DFT results

Formula  Space group  Method  Result
orthorhombic Nd3Cu4Ge4  Immm  r2SCAN  unit cell volume 412.7 Å³; number of formula units Z 2
LaMg3Ga2  Immm  r2SCAN  unit cell volume (Z = 4) 557.0 Å³; volume per atom 23.21 Å³
monoclinic LiAgZnSiO4  Pc  r2SCAN  conventional cell volume (Z = 2) 184.3 Å³
cubic titanium orthosilicate (TiSiO4)  F-43m  PBE  cell volume V 502.6 Å³; number of atoms in the cell 24